[r²SCAN] CaNi3Ga2 [No. 191]: cell volume V = 266.6 Å³, number of formula units Z = 3
[HSE06] Ca2Sn4Se5S [No. 65]: cell volume V = 638.0 Å³, number of atoms in the cell = 24
[PET-OMat-S (machine-learned potential)] rhombohedral NaNbO3 [No. 161]: cell volume V (hexagonal axes) = 377.9 Å³, number of formula units Z = 6, volume per atom = 12.60 Å³
[optB88-vdW] Nb3Ru [No. 71]: cell volume V (8 atoms) = 136.7 Å³
[HSE06] Ba4Bi3MgO12 [No. 229]: cell volume V = 609.2 Å³, number of formula units Z = 2
[AM05] LaNi2Ga [No. 166]: cell volume V (hexagonal axes, 12 atoms) = 212.0 Å³
[PET-OMAD-S (machine-learned potential)] FeSeS [No. 31]: cell volume V = 86.48 Å³, number of formula units Z = 2
[r²SCAN] SrNb2O6 [No. 162]: cell volume V = 129.8 Å³, number of atoms in the cell = 9
[GAM] Sc5Al3 [I4/mcm]: cell volume V = 654.5 Å³, number of atoms in the cell = 32
[MACE-MPA-0 (machine-learned potential)] fcc Li: cell volume V = 79.98 Å³, number of atoms in the cell = 4
[r²SCAN] ScRhCu2 [No. 11]: cell volume V = 677.3 Å³, number of atoms in the cell = 48, volume per atom = 14.11 Å³
[PBEsol] Ga2BP3 [I-4m2]: cell volume V (12 atoms) = 203.5 Å³
[HSE06] MgZr2Au3 [No. 123]: cell volume V (Z = 1) = 113.7 Å³
[r²SCAN] beta-NiAl: cell volume V (Z = 1) = 23.44 Å³, volume per atom = 11.72 Å³
[r²SCAN] HoThSbO2 [No. 107]: cell volume V = 196.4 Å³, number of formula units Z = 2
[SOGGA] Ba2Lu2O5 [No. 123]: cell volume V (9 atoms) = 150.8 Å³
[rVV10] Sn2S3Te [No. 156]: cell volume V = 155.4 Å³, number of formula units Z = 1
[PBEsol] NaNGeO [No. 160]: cell volume V (hexagonal axes) = 210.3 Å³, number of formula units Z = 3
[r²SCAN] InSn [No. 221]: cell volume V (Z = 1) = 53.94 Å³
[r²SCAN] LiNi7O8 [Cmmm]: cell volume V = 283.8 Å³, number of atoms in the cell = 32
[mBEEF] CsKLaBiTe4 [P2/m]: cell volume V = 332.2 Å³, number of formula units Z = 1
[PBEsol] ScNbO4 [No. 88]: cell volume V = 257.6 Å³, number of atoms in the cell = 24
[MACE-MPA-0 (machine-learned potential)] PbMg2O3 [No. 71]: cell volume V = 154.9 Å³, number of formula units Z = 2, volume per atom = 12.91 Å³
[PET-OMAD-S (machine-learned potential)] W2MoGe3Si3 [No. 107]: cell volume V = 253.9 Å³, number of formula units Z = 2, volume per atom = 14.11 Å³
[r²SCAN] NaMg2Sc2Zr2N3 [No. 164]: cell volume V (10 atoms) = 169.9 Å³
[r²SCAN] BaLa2In2Se7 [No. 55]: cell volume V (24 atoms) = 674.4 Å³, volume per atom = 28.10 Å³
[r²SCAN] CsZnInP2 [No. 12]: cell volume V = 569.5 Å³, number of formula units Z = 4
[mBEEF] LiYRhSb [No. 216]: cell volume V = 284.9 Å³, number of atoms in the cell = 16
[r²SCAN] MgLu2TiO6 [P4/mmm]: cell volume V (10 atoms) = 110.6 Å³
[GFN1-xTB (tight binding)] c-BN: cell volume V = 47.12 Å³, number of atoms in the cell = 8
[PET-OMAD-S (machine-learned potential)] BaSi2 [No. 166]: cell volume V (hexagonal axes, Z = 3) = 238.3 Å³
[PET-OMat-S (machine-learned potential)] AuAg2Zn [No. 123]: cell volume V = 68.16 Å³, number of formula units Z = 1